Simulation summary

Cr₃SiB₄ [Pmmm] by r2SCAN -> formation energy per atom -0.32 eV atom⁻¹
Ag₂CdGeTe₂Se₂ [C2] by r2SCAN+rVV10 -> modulus of rigidity (G) 13.3 GPa, Young's modulus of elasticity 36.1 GPa, Poisson's ratio ν 0.36, ρ_calc 5.92 g/cm^3, bulk modulus B 42.7 GPa, universal anisotropy 0.97
Ca₃BiO₆ [R-3] by PBEsol -> density of electronic states g(E) within roughly 0.2 eV on either side of the Fermi level 1.204 states/eV per atom
PbLaPSe [R3m] by PBEsol -> elastic Debye temperature θ_D 230.9 K
Ca₈Mg₂Pt [C2/m] by r2SCAN -> orbital-resolved DOS at E_F for Ca 3d (eV⁻¹ per Ca atom) 0.87, orbital-resolved DOS at E_F for Pt 5d (eV⁻¹ per Pt atom) 0.086
SrYAuTe₃ [P2₁/m], p-type transport by HSE06 + spin-orbit coupling -> Seebeck coefficient at 900 K and a carrier concentration of 1e+18 cm⁻³ 435 μV/K, Seebeck coefficient at 900 K and a carrier concentration of 1e+19 cm⁻³ 363 μV/K, Seebeck coefficient at 900 K and a carrier concentration of 1e+20 cm⁻³ 182 μV/K, Seebeck coefficient at 900 K and a carrier concentration of 1e+21 cm⁻³ 58 μV/K
MnCo₄Al₂In [Pmmm] by AM05 (remark: doubtful: it includes the strain energy of another functional's geometry) -> formation energy per atom -0.22 eV atom⁻¹
Y₃Au₃Sb₄ [I-43d], T = 300 K by r2SCAN -> 50% thermal conductivity accumulation frequency 26 cm⁻¹, 90% thermal conductivity accumulation frequency 65 cm⁻¹
lithiophorite (LiMn₃Al₂O₆(OH)₆) by r2SCAN+U+rVV10 -> conduction-band mass along the layers 2.1 m_e, DOS effective mass m_d* of the conduction band 3.9 m_e, N_c at 300 K 2e+20 cm^-3, energy of the next same-spin conduction band above the lowest conduction band 0.12 eV, effective mass of holes 25 m_e, effective hole mass in the layer plane 17 m_e
BaSr₂MgSe₄ [Cmcm] by r2SCAN+rVV10 -> modulus of rigidity (G) 20.2 GPa, Young's modulus of elasticity 52.2 GPa, Poisson's ratio ν 0.29, ρ_calc 4.45 g/cm^3, bulk modulus B 42.1 GPa, universal anisotropy 1.3
WPdPt [Cmcm] by EAM (force field) (remark: without LO-TO splitting) -> highest optical phonon frequency at Γ 172 cm⁻¹
Y2RhPt3Ga4 [P-4m2] by r2SCAN -> spectral width of the indefinite-permittivity range 0.00 eV, interband ε_2 averaged over 800–2500 nm 38
K₃B₅O₈(OH)₂ [Fdd2] by r2SCAN shifted to the HSE06 gap -> photon energy at which the direct absorption coefficient reaches 1 μm⁻¹ 7.48 eV, calculated absorption onset relative to the band gap 0.79 eV, photon energy at which the direct absorption coefficient reaches 10 μm⁻¹ 8.69 eV, absorption coefficient at 589 nm from direct transitions 0.00 per μm, ideal solar cell efficiency for a 0.5 μm thick absorber with direct absorption only 0.0 %
TiV₂Pt [Ama2] by r2SCAN -> electronic density of states at the Fermi level N(E_F) 0.61 per eV per atom
KCaIrH₆ [F-43m] by HSE06 -> calculated minimum direct band gap 4.61 eV, calculated energy gap including spin-orbit interaction 4.25 eV, calculated smallest same-k valence-to-conduction gap with SOC 4.31 eV
Sc₂NiGa [P4/mmm] by MACE-MPA-0 (machine-learned potential) -> volume per atom 17.4 Å³ per atom
Ba₅BiPO₂ [Cm] by HSE06 -> calculated lowest direct band-gap energy E_dir 1.758 eV
CuScO₂(10-10)/hexagonal BN(0001) junction by r2SCAN+rVV10 with HSE06 band edges -> hole barrier from CuScO₂ into BN 1.21 eV, electron barrier from BN into CuScO₂ -0.65 eV
VPd₂(021) slab [C2/c] by r2SCAN -> specific surface energy 1.82 J/m²
CaLa₂Ni₄In₂ [C2/m] by r2SCAN -> occupation n_5d per La atom 2.4, E_F-referenced center of mass of the occupied La 5d partial DOS -2.02 eV, occupation n_4f per La atom 0.2, E_F-referenced center of mass of the occupied La 4f partial DOS -1.45 eV, occupation n_3d per Ni atom 8.9, E_F-referenced center of mass of the occupied Ni 3d partial DOS -1.64 eV
BiHfSnO6 [P42nm], 119Sn Mössbauer spectrum by r2SCAN -> δ(Sn) relative to CaSnO₃ or SnO₂ 0.10 mm/s, Mössbauer quadrupole splitting of tin -0.53 mm/s, EFG V_zz (Sn) 6.21 ×10²¹ V/m², asymmetry parameter of the electric field gradient at Sn 0.49
In₃O [P-3m1] by isotropic Eliashberg theory in PBEsol -> superconducting critical temperature T_c from the isotropic Eliashberg equations 5.0 K
Sc₃AlO₆ [Cmc2₁], T = 300 K by r2SCAN -> κ_L along a 4.7 W/(m K), phonon thermal conductivity along b 3.3 W/(m K), c-axis lattice thermal conductivity 5.9 W/(m K)
MnAs2O6 [P-31m] by HSE06 (remark: without scattering by spins) -> a-axis lattice thermal conductivity at 300 K (BTE, HSE06) 18.08 W/(m K), HSE06 phonon thermal conductivity in the b direction at 300 K from Boltzmann transport theory 18.08 W/(m K), lattice thermal cond. κ_latt ∥ c (T = 300 K, HSE06, Boltzmann eq.) 6.15 W/(m K), average isotopically pure lattice thermal conductivity at 300 K (BTE, HSE06) 14.12 W/(m K), largest principal value of the lattice thermal conductivity tensor at 300 K (HSE06, phonon BTE) 18.08 W/(m K)
Fe1.25Ga0.75O3 [R-3c], random alloy by r2SCAN+U -> volume per atom 10.0 Å³ per atom
Sr2V0.75Mn0.25O4 [I4/mmm], random alloy by r2SCAN+U -> volume per atom 13.3 Å³ per atom
Sc3Cu2Zn [P-3m1] by r2SCAN -> occupation n_3d per Sc atom 2.0, E_F-referenced center of mass of the occupied Sc 3d partial DOS -1.81 eV, occupation n_3d per Cu atom 9.7, E_F-referenced center of mass of the occupied Cu 3d partial DOS -3.32 eV, occupation n_3d per Zn atom 9.9, E_F-referenced center of mass of the occupied Zn 3d partial DOS -7.32 eV
Cr(BF4)2 [C2/c] by r2SCAN+U (remark: without LO-TO splitting) -> highest optical phonon frequency at Γ 1221 cm⁻¹
NaSmTe2 [R-3m] by HSE06 (remark: doubtful) -> calculated energy band gap 0.34 eV
Ba3Al3As5 [R-3c], Tm on Ba's site, site 6a at 0 0 0.25 by r2SCAN+rVV10 with HSE06 band edges -> number of unpaired electrons outside 4f shells in charge state +1 0.00, number of unpaired electrons outside 4f shells in charge state 0 1
W₃Mn [Pm-3n] by r2SCAN -> average spin moment per Mn atom including induced moments 2.5 Bohr magnetons
Nb₂VS₄ [C2/m] by r2SCAN + spin-orbit coupling -> magnetocrystalline anisotropy coefficient 0.064 MJ/m³, magneto-crystalline anisotropy energy E_MCA 0.049 meV per magnetic atom